DFT results

| crystal | space group | expt. | functional | remark | result |
|---|---|---|---|---|---|
| ordered NbAs0.75P0.25 | C2 | - | PET-OMAD-S (machine-learned potential) | - | mean linear thermal expansion coefficient at 300 K 7.351 10⁻⁶/K; mean Grüneisen parameter at 300 K 1.562; heat capacity at constant pressure at 300 K 45.92 J/(mol K); entropy at 298.15 K 54.64 J/(mol K) |
| HfMg3N6Zr2 | C2/m | - | r2SCAN | - | isochoric heat capacity (50 K) 22 J/(mol K); isochoric heat capacity (100 K) 78 J/(mol K); isochoric heat capacity (200 K) 175 J/(mol K); isochoric heat capacity (298 K) 228 J/(mol K); isochoric heat capacity (600 K) 278 J/(mol K); isochoric heat capacity (1000 K) 292 J/(mol K) |
| ScZr | Pnma | - | r2SCAN | - | energy above hull 16 meV/atom; cohesive energy 4.85 eV/atom; states at Fermi level 1.06 per eV per atom; unenhanced Sommerfeld coefficient 5.02 mJ/(mol K²); density 4.74 g/cm³ |
| a-Ti45B32Ta23 | - | - | r2SCAN | a learned potential made the glass | vibrational entropy at 300 K 2.92 k_B per atom; zero-point energy 54.4 meV/atom |
| GaIr2Zn | P4/mmm | - | r2SCAN | - | energy above hull 11 meV/atom; cohesive energy 5.03 eV/atom; states at Fermi level 0.21 per eV per atom; unenhanced Sommerfeld coefficient 2.04 mJ/(mol K²); density 15.83 g/cm³; formation energy with spin-orbit coupling -0.366 eV/atom |
| PTe3Y4 | Cmmm | - | r²SCAN+rVV10 | - | energy above hull 17 meV/atom; cohesive energy 5.25 eV/atom; states at Fermi level 0.40 per eV per atom; unenhanced Sommerfeld coefficient 7.52 mJ/(mol K²); density 5.81 g/cm³; formation energy with spin-orbit coupling -1.685 eV/atom |
| AgAlO2 | I-42d | - | r2SCAN | - | lowest optical phonon at the zone centre (negative if imaginary) 59.81 cm⁻¹; mean linear thermal expansion coefficient at 300 K 6.768 10⁻⁶/K; mean Grüneisen parameter at 300 K 1.055; heat capacity at constant pressure at 300 K 74.68 J/(mol K); entropy at 298.15 K 94.52 J/(mol K) |
| Bi2O12S3 | C2/c | - | r²SCAN, quasi-harmonic to first order, at constant pressure, with the electrons' part, if any | - | heat capacity at constant pressure at 300 K by r2SCAN 284 J/(mol K) |
| Cu2Ag | I4/mmm | - | r2SCAN | - | energy above hull 52 meV/atom; cohesive energy 3.50 eV/atom; states at Fermi level 0.30 per eV per atom; unenhanced Sommerfeld coefficient 2.10 mJ/(mol K²); density 9.70 g/cm³ |
| B1 BaO | - | heat capacity = 48.2 J/(mol K) (300 K) | PBEsol, harmonic, at constant volume | - | harmonic heat capacity at 298 K by PBEsol 47.2 J/(mol K) |
| AlGa6Mg | P4/mmm | - | r2SCAN | - | energy above hull 84 meV/atom; cohesive energy 2.77 eV/atom; states at Fermi level 0.33 per eV per atom; unenhanced Sommerfeld coefficient 6.24 mJ/(mol K²); density 5.14 g/cm³ |
| RbRuO3 | R-3m | - | PBEsol+DMFT | - | electronic heat capacity coefficient γ 7.545 mJ/(mol K²) |
| YRh2Ga3 | P6/mmm | - | r2SCAN | - | energy above hull 62 meV/atom; cohesive energy 4.71 eV/atom; states at Fermi level 0.57 per eV per atom; unenhanced Sommerfeld coefficient 7.98 mJ/(mol K²); density 8.25 g/cm³ |
| Al2MnTi | P4/mmm | - | r2SCAN | - | energy above hull 8 meV/atom; cohesive energy 4.16 eV/atom; states at Fermi level 0.58 per eV per atom; unenhanced Sommerfeld coefficient 5.48 mJ/(mol K²); density 4.28 g/cm³ |
| BaCuO6S | P312 | - | PBEsol+DMFT | - | electronic heat capacity coefficient γ 13.104 mJ/(mol K²) |
| ZrSn2O6 | Cmmm | - | r²SCAN, quasi-harmonic to first order, at constant pressure, with the electrons' part, if any | - | heat capacity at constant pressure at 300 K by r2SCAN 170.1 J/(mol K) |
| Ba2PtAuAl4 | Amm2 | - | r2SCAN | - | energy above hull 16 meV/atom; cohesive energy 4.16 eV/atom; states at Fermi level 0.50 per eV per atom; unenhanced Sommerfeld coefficient 9.36 mJ/(mol K²); density 6.45 g/cm³; formation energy with spin-orbit coupling -0.725 eV/atom |
| Mn2GeAl | P4/mmm | - | PBEsol+DMFT | - | electronic heat capacity coefficient γ 35.812 mJ/(mol K²) |
| Cu5GaZn4 | P4/mmm | - | r2SCAN | - | energy above hull 27 meV/atom; cohesive energy 2.91 eV/atom; states at Fermi level 0.22 per eV per atom; unenhanced Sommerfeld coefficient 5.1 mJ/(mol K²); density 8.57 g/cm³ |
| spinel CdLu2Se4 | - | - | r²SCAN+rVV10 | - | vibrational entropy (50 K) 44.8 J/(mol K); vibrational entropy (100 K) 116.2 J/(mol K); vibrational entropy (200 K) 219.8 J/(mol K); vibrational entropy (298 K) 285.6 J/(mol K); vibrational entropy (600 K) 405.3 J/(mol K); vibrational entropy (1000 K) 494.2 J/(mol K) |
| Eu2MgReO6 | P21/c | - | r2SCAN | - | energy above hull 0.0 meV/atom; cohesive energy 5.84 eV/atom; states at Fermi level 0.72 per eV per atom; unenhanced Sommerfeld coefficient 16.9 mJ/(mol K²); density 8.40 g/cm³; formation energy with spin-orbit coupling -2.773 eV/atom |
| AuBi6Pd3Sb2 | R-3 | - | r²SCAN+rVV10 | - | energy above hull 26 meV/atom; cohesive energy 3.35 eV/atom; states at Fermi level 0.39 per eV per atom; unenhanced Sommerfeld coefficient 11.0 mJ/(mol K²); density 10.99 g/cm³; formation energy with spin-orbit coupling -0.158 eV/atom |
| F4PbPd | I4/mcm | - | r2SCAN | - | isochoric heat capacity (50 K) 43.2 J/(mol K); isochoric heat capacity (100 K) 81.6 J/(mol K); isochoric heat capacity (200 K) 118.2 J/(mol K); isochoric heat capacity (298 K) 132.6 J/(mol K); isochoric heat capacity (600 K) 145.2 J/(mol K); isochoric heat capacity (1000 K) 148.2 J/(mol K) |
| B4Ni4Sr | P4_2/n | - | r2SCAN | - | energy above hull 112 meV/atom; cohesive energy 5.30 eV/atom; states at Fermi level 0.39 per eV per atom; unenhanced Sommerfeld coefficient 8.28 mJ/(mol K²); density 6.23 g/cm³ |